HSE06+D3 gives helvite (Be3Mn4Si3O12S) (remark: D3 may have made this false; in its own antiferromagnetic order) a net moment of 0.00 μB/formula unit.
r2SCAN+U predicts that Li3 Mn2 Ni1 O6 [C2] has a net moment of 0.00 μB/formula unit.